First-principles data

Hf3IrGa3 [#63], 193Ir Mössbauer effect
functional: r2SCAN meta-GGA
Ir isomer shift δ (vs. Ir metal): 0.37 mm/s

Fe2O3 [#167]
functional: DFT (PBEsol)
net magnetization: 0.40 μB/atom
expt.: saturation moment per atom = 0.002 μB (α (hematite), in a saturating field, along perpendicular to [111], weak ferromagnetic moment of canted antiferromagnet)